Task: estimate the mBEEF result for Fe$_{2}$HfB$_{2}$ (space group No. 139) (ε$_{biax}$ = +1.5% in the (001) plane).
Answer: magnetic moment 0.00 μB per atom

Task: estimate the r2SCAN result for Rh$_{2}$K$_{3}$ (space group No. 2) (remark: the magnetic order is undecided).
Answer: magnetic moment 0.08 μB per atom

Task: estimate the r2SCAN+rVV10 result for UNaI$_{4}$ (space group No. 12).
Answer: magnetic moment 0.50 μB per atom

Q: What does r2SCAN give for Sn$_{2}$Ga$_{4}$Zn$_{5}$Mg$_{4}$O$_{18}$F$_{2}$ (space group No. 82)?
A: The magnetic moment is 0.00 μB per atom.